Ba₂CuS₃ (space group Immm) was studied in PBEsol, where its cell volume equals 308.9 Å³, its number of formula units Z equals 2 and its volume per atom equals 25.74 Å³.
InSbO₄ (space group F4̄3m) was studied in rSCAN, where its volume of the conventional unit cell (Z = 4) equals 703.0 Å³.
V₄In₂CN (space group P3̄m1) was studied in r2SCAN, where its volume of the conventional unit cell equals 105.0 Å³ and its number of atoms in the cell equals 8.
Within PBEsol, YGaN2 (space group P3m1) is found to have a unit-cell volume of 58.43 Å³ and a number of formula units Z of 1.
Within PBE, In₂AlN₃ (space group P3̄m1) is found to have a unit cell volume of 68.93 Å³, a number of atoms in the cell of 6 and a volume per atom of 11.49 Å³.
Within r2SCAN, Ca₂AgGa (space group Amm2) is found to have a conventional cell volume (8 atoms) of 211.0 Å³.
Within SevenNet-0 (machine-learned potential), Nb₂CN (space group P6₃/mmc) is found to have a unit cell volume of 91.46 Å³, a number of atoms in the cell of 8 and a volume per atom of 11.43 Å³.
Cd₄S₂SeTe (space group I4̄2m) was studied in PET-MAD-S 1.6+D3(BJ) (machine-learned potential), where its cell volume equals 895.4 Å³ and its number of formula units Z equals 4.